Computed values

DFT (r2SCAN) gives Li2MgBr4 (Cmmm) an E_hull of 2 meV per atom, a cohesive energy per atom of 3.18 eV per atom and a density ρ of 3.58 g/cm³. DFT (r2SCAN) gives PbCrPa2O8 (No. 65) an E_hull of 185 meV per atom, a cohesive energy per atom of 6.34 eV per atom, a density ρ of 8.31 g/cm³ and an E_form (SOC) of -2.849 eV per atom. r2SCAN+rVV10 gives spinel CdSc2Se4 an E_hull of 0.0 meV per atom, a cohesive energy per atom of 4.56 eV per atom and a density ρ of 4.86 g/cm³. DFT (r2SCAN) predicts that NaB12CP (No. 46) has an E_hull of 0.0 meV per atom, a cohesive energy per atom of 6.04 eV per atom and a density ρ of 2.69 g/cm³. r2SCAN+U predicts that Tl3BiNp2O9 (No. 164) has an E_hull of 37 meV per atom and a density ρ of 9.78 g/cm³. r2SCAN+rVV10 predicts that SnGeSe4 (No. 112) has an E_hull of 39 meV per atom, a cohesive energy per atom of 3.39 eV per atom, a density ρ of 4.93 g/cm³ and an E_form (SOC) of -0.332 eV per atom. DFT (r2SCAN) gives TlCoPuS3 (No. 11) an E_hull of 55 meV per atom, a cohesive energy per atom of 4.30 eV per atom, a density ρ of 6.56 g/cm³ and an E_form (SOC) of -1.120 eV per atom. r2SCAN+rVV10 predicts that C15H7BBr4F2N2 (No. 15) has an E_hull of 290 meV per atom, a cohesive energy per atom of 5.23 eV per atom and a density ρ of 2.40 g/cm³. r2SCAN+rVV10 gives SrPtCl6 (No. 15) an E_hull of 0.0 meV per atom, a cohesive energy per atom of 3.54 eV per atom, a density ρ of 4.14 g/cm³ and an E_form (SOC) of -1.558 eV per atom. r2SCAN+U gives SrPu(PO4)2 (No. 12) an E_hull of 11 meV per atom and a density ρ of 5.07 g/cm³. DFT (r2SCAN) predicts that NaCa3RuO6 (No. 167) has an E_hull of 0.0 meV per atom, a cohesive energy per atom of 5.25 eV per atom and a density ρ of 4.15 g/cm³. DFT (r2SCAN) predicts that GdAgOSe (No. 100) has an E_hull of 1 meV per atom, a cohesive energy per atom of 5.20 eV per atom and a density ρ of 7.98 g/cm³. r2SCAN+U+rVV10 gives Tl2CrSnBr6 (P-1) an E_hull of 49 meV per atom, a density ρ of 5.53 g/cm³ and an E_form (SOC) of -0.842 eV per atom. r2SCAN+rVV10 predicts that BiRhBr6 (No. 5) has an E_hull of 32 meV per atom, a cohesive energy per atom of 2.81 eV per atom, a density ρ of 5.34 g/cm³ and an E_form (SOC) of -0.610 eV per atom. r2SCAN+rVV10 predicts that KYI4 (No. 12) has an E_hull of 40 meV per atom, a cohesive energy per atom of 3.46 eV per atom, a density ρ of 4.04 g/cm³ and an E_form (SOC) of -1.597 eV per atom. r2SCAN+rVV10 predicts that TlHgUCl6 (No. 163) has an E_hull of 122 meV per atom, a cohesive energy per atom of 3.44 eV per atom, a density ρ of 4.61 g/cm³ and an E_form (SOC) of -1.533 eV per atom.